DFT results

Crystal & Symmetry & Theory & Remark & Total spin moment [μB/formula unit] \\
\hline
Rb$_{2}$MnS$_{2}$ & Ibam, orthorhombic & PBE & - & 0.00 \\
Ni$_{2}$RuTaRe$_{2}$O$_{11}$F & Amm2, orthorhombic & r²SCAN & the magnetic order is undecided & 4.00 \\
InNbO$_{3}$ & R$\bar{3}$, rhombohedral & r2SCANh & - & 0.00 \\
MnSnPAs & I212121 & HSE06 & not the ground state; doubtful: the result may owe much to the strain of another method's geometry & 4.73 \\